DFT results

When SnAg2SrSe2S2 (C2, #5) is calculated with r2SCAN+rVV10, the mean onsite force constant of the silver atoms is 57 N/m, the mean onsite force constant of the strontium atoms is 40 N/m, the mean onsite force constant of the tin atoms is 219 N/m, the mean onsite force constant of the selenium atoms is 104 N/m and the mean onsite force constant of the sulfur atoms is 108 N/m.
When TeOF2 (Pca2_1, #29) is calculated with r2SCAN+rVV10, the Bader partial charge averaged over Te sites is 2.62 e, the Bader partial charge averaged over O sites is -1.23 e and the Bader partial charge averaged over F sites is -0.69 e.
When AuZn6Ga12 (R-3) is calculated with r2SCAN, the reflectance at a wavelength of 450 nm is 79 %, the reflectance at a wavelength of 550 nm is 80 %, the reflectance at a wavelength of 633 nm is 80 % and the reflectance at a wavelength of 650 nm is 80 %.
When GaZnCr4C2 (P-6m2, #187) (no spin) is calculated with r2SCAN, the calculated VBM–CBM gap is 0.00 eV.
We ran r2SCAN+rVV10 on Li2PbPuCl8 (P-1) and found that its hull distance is 58 meV/atom, its E_coh per atom is 3.62 eV atom⁻¹, its density ρ is 3.86 g/cm3 and its formation energy per atom including spin-orbit coupling is -1.897 eV atom⁻¹.
We ran r2SCAN on FeCrB2 (Amm2, #38) and found that its ratio of absorption cross-section to particle volume for a small sphere suspended in water at wavelengths of 400 to 700 nm is 13 μm²/μm³ and its ratio of absorption cross-section to particle volume for a small sphere suspended in water at wavelengths of 700 to 1350 nm is 4.3 μm²/μm³.
When PdCoSr2O5 (Cmc2_1, #36) is calculated with r2SCAN+U, the n-type DOS effective mass is 3.3 m0, the 300 K effective density of conduction-band states NC is 1.5e+20 cm^-3, the separation between the lowest conduction band and the next one of the same spin is 0.31 eV, the effective mass of holes is 10 m0, the m*_DOS,h is 7.6 m0 and the effective density of states at the valence band edge at 300 K is 5.2e+20 cm^-3.
When C14H22CoN4O12 (P-1, #2) is calculated with r2SCAN+rVV10, the hull distance is 113 meV/atom, the E_coh per atom is 4.74 eV atom⁻¹ and the density ρ is 1.77 g/cm3.
When KPbCoBr5 (C2/c) is calculated with r2SCAN+U+rVV10, the hull distance is 58 meV/atom, the density ρ is 4.22 g/cm3 and the formation energy per atom including spin-orbit coupling is -1.063 eV atom⁻¹.
We ran r2SCAN on BiTiPbNaO6 (F-43m, #216) and found that its heat of formation is -1.85 eV atom⁻¹.
When Pt3IrO8 (P63mc) is calculated with r2SCAN, the G is 62.4 GPa, the elastic modulus (E) is 164 GPa, the lateral contraction ratio ν is 0.32, the density ρ is 10.5 g/cm3, the modulus of hydrostatic compression is 142 GPa and the universal anisotropy index A^U is 0.30.
We ran r2SCAN on the (110) surface plane of Ca4LiB3N6 (Im-3m, #229) and found that its surface energy per unit area is 1.37 J m-2.
When Cu(001) on LaScO3(001) (orthorhombic perovskite structure) is calculated with r2SCAN+rVV10 with HSE06 band edges, the Schottky barrier height for electrons is 2.23 eV.
We ran r2SCAN on CuPdHf2 (P4/mmm, #123) and found that its occupation n_5d per Hf atom is 3.1, its occupied Hf 5d band center relative to the Fermi level is -2.47 eV, its occupation n_4d per Pd atom is 9.1, its occupied Pd 4d band center relative to the Fermi level is -4.11 eV, its occupation n_3d per Cu atom is 9.6 and its occupied Cu 3d band center relative to the Fermi level is -3.49 eV.
When terbium on the silver site in maricite-type VMgAgO4 is calculated with r2SCAN with HSE06 band edges (remark: further charges may be stable), the number of unpaired spins in the +2 charge state (4f electrons not counted) is 0.00, the number of unpaired spins in the +1 charge state (4f electrons not counted) is 1 and the number of unpaired spins in the 0 charge state (4f electrons not counted) is 2.
When Sr2Ir2GaSi (P4mm) is calculated with r2SCAN, the density of states within about 0.2 eV of the Fermi energy is 0.483 states/eV per atom, the direction-averaged Drude plasma frequency is 3.206 eV, the ab-plane unscreened plasma frequency is 3.146 eV, the ωp ∥ c is 3.322 eV, the orientation-averaged ρλ product is 21.94 10⁻¹⁶ Ω m² and the product of resistivity and electron mean free path in the ab plane is 22.34 10⁻¹⁶ Ω m².